Calculated properties

Calculations on Sc₂YN₃ (I4/mmm) with WC yield a unit-cell volume (Z = 2) of 148.6 Å³ and a volume per atom of 12.38 Å³.

Calculations on InSnF₃ (R3̄) with optB86b-vdW yield a unit-cell volume (hexagonal axes) of 652.8 Å³ and a number of formula units Z of 6.

Calculations on Sc3Mg4Ni2 (I4/mmm) with DFT-PBE yield a unit-cell volume of 358.7 Å³, a number of atoms in the cell of 18 and a volume per atom of 19.93 Å³.

With DFT-PBEsol, we obtain for SrCaCo₄Ge₄ (Cmmm) a unit-cell volume of 324.5 Å³ and a number of atoms in the cell of 20.

Calculations on Mn₃PtNi₄ (C2/m) with DFT-PBEsol yield a unit-cell volume (16 atoms) of 190.4 Å³.

Calculations on Nb₁₆Co₁₆GaGe₁₅ (P4̄2m) with DFT-PBEsol yield a unit-cell volume (48 atoms) of 719.5 Å³ and a volume per atom of 14.99 Å³.

Calculations on ZrTaC₂ (R3̄m) with r2SCAN+SOC yield a unit-cell volume (hexagonal axes, Z = 3) of 143.7 Å³.

With DFT (r2SCAN), we obtain for Mn₄CrSe₅ (C222₁) a unit-cell volume (Z = 4) of 785.2 Å³.

With DFT (r2SCAN), we obtain for WRu₂ (Cmcm) a unit-cell volume of 171.6 Å³, a number of formula units Z of 4 and a volume per atom of 14.30 Å³.

With DFT (LDA), we obtain for KHgH₃ (Pm3̄m) a unit-cell volume (5 atoms) of 63.24 Å³ and a volume per atom of 12.65 Å³.

Calculations on Nb₃Ru₂Al₃ (Pmm2) with revTPSS yield a unit-cell volume (Z = 1) of 124.5 Å³.

With DFT (LDA), we obtain for AsSbSeTe2 (R3m) a unit-cell volume (hexagonal axes, Z = 3) of 410.8 Å³.

With r2SCAN+rVV10, we obtain for Ti2Ru4RhAl3 (P4mm) a unit-cell volume of 136.6 Å³ and a number of atoms in the cell of 10.

Calculations on Ga₂AsN (Cm) with DFT (r2SCAN) yield a unit-cell volume of 389.0 Å³ and a number of formula units Z of 6.

With DFT (r2SCAN), we obtain for Rb₃RuH₇ (Fmm2) a unit-cell volume (Z = 4) of 678.9 Å³.

Calculations on LaCuGe (P6̄m2) with DFT-PBEsol yield a unit-cell volume (3 atoms) of 63.80 Å³.

With SevenNet-l3i5 (machine-learned potential), we obtain for LaRu3GeSi (P6/mmm) a unit-cell volume (Z = 2) of 209.2 Å³.

With DFT (r2SCAN), we obtain for Sc₂Rh₃Ir₃ (Pmmm) a unit-cell volume (Z = 1) of 119.3 Å³ and a volume per atom of 14.91 Å³.

Calculations on Ag5Pb2O6 (P-31m) with SevenNet-0 (machine-learned potential) yield a unit-cell volume of 207.6 Å³ and a number of atoms in the cell of 13.

Calculations on In₂S₃ (indium sulfide) (R3̄m) with DFT (LDA) yield a unit-cell volume (hexagonal axes, 15 atoms) of 347.3 Å³ and a volume per atom of 23.15 Å³.

With MS2, we obtain for LaPt₂Ni (P4/mmm) a unit-cell volume (4 atoms) of 68.36 Å³.

With DFT (r2SCAN), we obtain for Tm₅(BO₃)₂F₉ (C2/c) a unit-cell volume of 956.6 Å³ and a number of atoms in the cell of 88.

With DFT (r2SCAN), we obtain for BaPtGe3 (I4mm) a unit-cell volume (10 atoms) of 216.7 Å³.

Calculations on BaIrZn (P6₃/mmc) with DFT (r2SCAN) yield a unit-cell volume of 150.0 Å³, a number of atoms in the cell of 6 and a volume per atom of 25.00 Å³.